Simulation summary

formula; space group; theory; remark; result
triclinic Y4Al4O11; P1; DFT (r2SCAN); signs depend on the cell's orientation; "piezo coefficient d11 -1.0 pC/N; piezo coefficient d12 1.7 pC/N; piezo coefficient d13 -0.1 pC/N; piezo coefficient d14 -1.5 pC/N; piezo coefficient d15 1.5 pC/N; piezo coefficient d16 -0.5 pC/N"
orthorhombic CuGa2AsSe2; Cmc21; DFT (r2SCAN); signs depend on the cell's orientation; "piezo coefficient d15 1.8 pC/N; piezo coefficient d24 7.9 pC/N; piezo coefficient d31 0.4 pC/N; piezo coefficient d32 1.2 pC/N; piezo coefficient d33 -4.8 pC/N"